DFT results

With r2SCAN with HSE06 band edges, we obtain for interstitial Co in Dy2O3 [Ia-3] a zero-phonon line for hole capture in charge state +1 of 2.78 eV, an E$_{rel}$ (h⁺ capture at q = +1) of 1.29 eV, an E$_{em}$ (radiative h⁺ capture, initial charge +1) of 1.50 eV and an emission bandwidth at 300 K for hole capture by a center of charge +1 of 0.67 eV.

With r2SCAN with HSE06 band edges, we obtain for F at the O position (F$_\text{O}$) in double perovskite Sr$_{2}$ScTaO$_{6}$ [P2$_{1}$/c] (reduced coordinates (0.2, 0.01, 0.26), position 4e) (remark: further charges may be stable) a zero-phonon line for hole capture in charge state 0 of 4.81 eV, an E$_{rel}$ (h⁺ capture at q = 0) of 0.98 eV, a ⟨ħω⟩ (h⁺ capture, initial q = 0) of 83 meV, a lower limit on the Huang–Rhys factor for hole capture by a center of charge 0 of 11.8, a classical barrier for nonradiative hole capture in charge state 0 of 3.76 eV and an E$_{em}$ (radiative h⁺ capture, initial charge 0) of 3.83 eV.